DFT results

SrB5O7F3 (space group Cmc21), at 300 K by r²SCAN → frequency ω at which the normalized cumulative κL of 100 nm grains reaches 50% 84 cm-1, frequency ω at which the normalized cumulative κL of 100 nm grains reaches 90% 571 cm-1
Ti2O3(0001)/MnPS3(001) interface by r²SCAN+rVV10 → shortest interfacial contact distance 2.34 Å, interfacial dipole -1.03 eV
RuCo3Sc2 (space group R-3m, #166) by r²SCAN → worst-axis resistivity scaling figure of merit ρ0 × λ 16.9 ×10⁻¹⁶ Ω m², spin polarization of the current 21 %
2H-ScCuO2, conduction electrons by HSE06 + SOC → 300 K Seebeck coefficient when doped to 1e+18 carriers per cubic centimeter -576 uV/K, 300 K Seebeck coefficient when doped to 1e+19 carriers per cubic centimeter -379 uV/K, 300 K Seebeck coefficient when doped to 1e+20 carriers per cubic centimeter -192 uV/K, 300 K Seebeck coefficient when doped to 1e+21 carriers per cubic centimeter -74 uV/K
CuMnSc2C (space group P4/mmm, #123) by r²SCAN → interband ε2 at 3 eV 12, interband ε2 at 5 eV 6.5
RbTl2Br3 (space group Immm) by r²SCAN+rVV10 shifted to the HSE06 gap → real part of the refractive index for E ∥ a at 589 nm 2.06, refractive index for 589 nm light polarised parallel to the b-axis 2.10, refractive index along the c axis at 589 nm 2.05
Al5GaTi2 (space group Pbam, #55) by r²SCAN → interband ε2 at 3 eV 15, interband ε2 at 5 eV 16
Ga9Pt2Y3 (space group Immm, #71), (123)-oriented surface, 2 Ga termination above Ga by r²SCAN → electron work function 4.15 eV
CaNb2O11P2 (space group C2/c, #15), conduction electrons by r²SCAN + SOC → 600 K Seebeck coefficient when doped to 1e+18 carriers per cubic centimeter -744 uV/K, 600 K Seebeck coefficient when doped to 1e+19 carriers per cubic centimeter -545 uV/K, 600 K Seebeck coefficient when doped to 1e+20 carriers per cubic centimeter -347 uV/K, 600 K Seebeck coefficient when doped to 1e+21 carriers per cubic centimeter -153 uV/K
AlAu6Mn2 (space group P42/mnm, #136) by r²SCAN → average volume per atom 16.7 A^3/atom
SnPdF6 (space group P-31c, #163), absolute temperature 600 K by r²SCAN → third-order anharmonic force in classically sampled thermal configurations as a percent of the harmonic force 28, percent of heat-carrying phonon scattering due to four-phonon processes 25, Wigner coherence term as a percentage of total κL 23
ZnCd2Te2Se (space group Cmc21, #36), Al incorporated on the Zn sublattice by r²SCAN+rVV10 with HSE06 band edges → E(+/0) - E_VBM 1.73 eV, E_CBM - E(+/0) 0.02 eV
CrMgNaF6 (space group P-31c, #163) by r²SCAN+U → EFG Vzz (F) 7.21 ×10²¹ V/m², fluorine electric field gradient (EFG) asymmetry parameter 0.65
ZrSiS(001)/rhombohedral LaAlO3(01-12) interface by r²SCAN+rVV10 → shortest interfacial contact distance 2.86 Å
GaCuTeSe (space group I212121, #24), conduction electrons by HSE06 + SOC → peak τ-scaled power factor σS²/τ at 300 K 3.3 ×10¹⁰ W/(m K² s), peak τ-scaled power factor σS²/τ at 600 K 12 ×10¹⁰ W/(m K² s), peak τ-scaled power factor σS²/τ at 900 K 25 ×10¹⁰ W/(m K² s)
CuNi3La4 (space group Pmm2, #25) by r²SCAN → colour parameter L* 80, CIELAB red-green coordinate a* 0.00, b* 2, colour coordinate C* (CIELAB) 2